First-principles data

| Crystal | Symmetry | Case | Theory | Result | measured |
|---|---|---|---|---|---|
| rock-salt PbSe | - | - | PET-OMAD-S (machine-learned potential) | mean linear thermal expansion coefficient at 300 K 22.14 10⁻⁶/K; mean Grüneisen parameter at 300 K 2.206; heat capacity at constant pressure at 300 K 51.38 J/(mol K); entropy at 298.15 K 105.36 J/(mol K) | linear thermal expansion coefficient 19 10⁻⁶/K (298 K), Grüneisen parameter 1.65 (NaCl type), heat capacity 50.2 J/(mol K) (cubic, 298 K), standard entropy 24.48 cal/(mol K) (clausthalite, 298.15 K) |
| Zr6FeCd5 | Immm | - | PBEsol+DMFT | electronic heat capacity coefficient γ 15.74 mJ/(mol K²) | - |
| V3HgN2 | P6_3/mmc | - | PBEsol+DMFT | electronic heat capacity coefficient γ 12.630 mJ/(mol K²) | - |
| HNiS2 | Pmn2_1 | lattice parameters set to HRhS2 values | PBEsol+DMFT | electronic heat capacity coefficient γ 4.800 mJ/(mol K²) | - |